Simulation summary

| compound | space group | system | method | remark | result | measured |
|---|---|---|---|---|---|---|
| non-crystalline Cu70Zr18Si12 | - | - | DFT (r2SCAN) | a learned potential made the glass | gravimetric density 7.731 g/cm³; per-atom formation energy -0.137 eV/atom | - |
| Co3Fe5 | Im-3m | - | DFT (r2SCAN) | - | volumetric mass density 8.30 g/cm³; decomposition energy (negative if stable) -1 meV per atom; cohesive energy 4.87 eV/atom; DOS at E_F 0.24 per eV per atom | - |
| Hg2CuTe3 | Imm2 | - | r2SCAN+rVV10 | - | volumetric mass density 7.63 g/cm³; decomposition energy (negative if stable) 20 meV per atom; cohesive energy 2.28 eV/atom; DOS at E_F 0.44 per eV per atom | - |
| amorphous W63Nb37 | - | - | DFT (r2SCAN) | a learned potential made the glass | gravimetric density 14.457 g/cm³; average number of nearest neighbors per atom 12.857; avg. bond length 2.940 Å; per-atom formation energy 0.314 eV/atom | - |
| amorphous As15Ge14Se51Te20 | - | - | r2SCAN+rVV10 | a learned potential made the glass | gravimetric density 4.630 g/cm³; modulus of elasticity 15.272 GPa; average number of nearest neighbors per atom 2.460; avg. bond length 2.472 Å; per-atom formation energy -0.071 eV/atom | - |
| CaB2C2 | P4/mbm | - | DFT (r2SCAN) | - | volumetric mass density 2.67 g/cm³; decomposition energy (negative if stable) 22 meV per atom; cohesive energy 6.35 eV/atom; DOS at E_F 0.11 per eV per atom | - |
| As20Se80 glass | - | - | r2SCAN+rVV10 | a learned potential made the glass | specific mass 4.28 g/cm³ | - |
| Ru2YSb | Fm-3m | - | r2SCAN+rVV10 | - | volumetric mass density 9.86 g/cm³; decomposition energy (negative if stable) 239 meV per atom; cohesive energy 5.58 eV/atom | - |
| Ga9Se82S9 glass | - | - | r2SCAN+rVV10 | a learned potential made the glass | specific mass 4.15 g/cm³ | - |
| 45Al2O3·21.7B2O3·33.3SiO2 glass | - | - | r2SCAN+rVV10 | a learned potential made the glass | specific mass 2.59 g/cm³ | - |
| Sb3InSe2S2Te2 | Cm | - | r2SCAN+D3(BJ) | - | volumetric mass density 5.795 g/cm³; mean distance to the closest neighbouring atom 2.763 Å; a 19.54 Å; b lattice parameter 4.035 Å; c lattice constant 7.006 Å; cell angle beta (conventional cell) 96.55 deg | - |
| As28Sb27Te45 glass | - | - | r2SCAN+rVV10 | a learned potential made the glass | gravimetric density 5.732 g/cm³; modulus of elasticity 25.033 GPa; average number of nearest neighbors per atom 2.683; avg. bond length 2.763 Å; per-atom formation energy 0.053 eV/atom | - |
| 71.8SiO2·14.1B2O3·14.1P2O5 glass | - | - | r2SCAN+rVV10 | a learned potential made the glass | gravimetric density 2.202 g/cm³; modulus of elasticity 51.171 GPa; avg. CN of cations 3.832; avg. bond length 1.558 Å; per-atom formation energy -2.701 eV/atom | - |
| TiGa2O2 | P-1 | - | DFT (r2SCAN) | - | volumetric mass density 5.10 g/cm³; decomposition energy (negative if stable) 70 meV per atom; cohesive energy 5.14 eV/atom; DOS at E_F 0.20 per eV per atom | - |
| non-crystalline Fe77Zr11B12 | - | - | DFT (r2SCAN) | a learned potential made the glass | gravimetric density 7.331 g/cm³; per-atom formation energy 0.039 eV/atom | - |
| WFrCl7 | P21 | - | DFT (r2SCAN) | - | volumetric mass density 3.77 g/cm³; decomposition energy (negative if stable) 21 meV per atom | - |
| FeMn2V8 | C2/m | - | DFT (r2SCAN) | - | volumetric mass density 6.94 g/cm³; decomposition energy (negative if stable) 21 meV per atom; cohesive energy 4.50 eV/atom; DOS at E_F 0.53 per eV per atom | - |
| MoMn3N4 | P3m1 | - | DFT (r2SCAN) | - | volumetric mass density 6.84 g/cm³; decomposition energy (negative if stable) 7 meV per atom; cohesive energy 4.92 eV/atom; DOS at E_F 0.10 per eV per atom | - |
| InAl2B2As5 | P1 | P1 order with 63% unlike pairs | hybrid DFT (HSE06) | - | volumetric mass density 4.781 g/cm³; mean distance to the closest neighbouring atom 2.214 Å; a 6.597 Å; b lattice parameter 6.605 Å; c lattice constant 10.12 Å | - |
| As4S4 | C2/c | - | r2SCAN+rVV10 | - | volumetric mass density 3.54 g/cm³; cohesive energy 3.23 eV/atom | As4S4 (α, P21/c): density 3.51 g/cm³ (293 K) |
| CsNaY3(O2)F9 | P-6m2 | - | r2SCAN+rVV10 | - | volumetric mass density 4.12 g/cm³; decomposition energy (negative if stable) 60 meV per atom; cohesive energy 5.56 eV/atom | - |
| Cr2MnO8 | P-3 | - | r2SCAN+U+rVV10 | - | volumetric mass density 3.36 g/cm³; decomposition energy (negative if stable) 99 meV per atom | - |
| amorphous Zn53In47 oxide | - | - | r2SCAN+rVV10 | a learned potential made the glass | specific mass 6.32 g/cm³ | - |
| VNbSr2O6 | I41/amd | - | DFT (r2SCAN) | - | volumetric mass density 5.54 g/cm³; decomposition energy (negative if stable) 15 meV per atom; cohesive energy 6.30 eV/atom | - |
| Bi2Pb2La | Cmcm | - | DFT (r2SCAN) | - | volumetric mass density 10.05 g/cm³; decomposition energy (negative if stable) 29 meV per atom; cohesive energy 3.32 eV/atom; DOS at E_F 0.45 per eV per atom | - |
| orthorhombic Bi2Se3 | Pnma | - | r2SCAN+rVV10 | - | volumetric mass density 7.65 g/cm³; decomposition energy (negative if stable) 11 meV per atom; cohesive energy 3.07 eV/atom | Bi2Se3 (R-3m): cohesive energy 2.62 eV per atom (heats of formation); Bi2Se3 (tetradymite, R-3m): density 7.51 g/cm³ |
| Al2CuNaS4 | Pc | - | DFT (r2SCAN) | - | volumetric mass density 2.71 g/cm³; decomposition energy (negative if stable) 40 meV per atom; cohesive energy 4.15 eV/atom | - |
| amorphous Ge27Te36Se27S10 | - | - | r2SCAN+rVV10 | a learned potential made the glass | gravimetric density 4.640 g/cm³; modulus of elasticity 18.806 GPa; average number of nearest neighbors per atom 2.570; avg. bond length 2.495 Å; per-atom formation energy -0.087 eV/atom | - |
| SbI3F6 | C2 | - | optB86b-vdW | - | volumetric mass density 4.06 g/cm³; decomposition energy (negative if stable) 75 meV per atom | - |
| Mn3Co3S8 | R-3m | - | DFT (r2SCAN) | - | volumetric mass density 4.26 g/cm³ | - |
| Ru3As2 | P63/mmc | - | r2SCAN+rVV10 | - | volumetric mass density 10.40 g/cm³; decomposition energy (negative if stable) 387 meV per atom; cohesive energy 5.13 eV/atom; DOS at E_F 0.73 per eV per atom | - |
| TiCaO3 | R-3 | - | DFT (r2SCAN) | - | volumetric mass density 3.73 g/cm³; cohesive energy 6.46 eV/atom | TiCaO3 (Pnma): density 4 g/cm³ |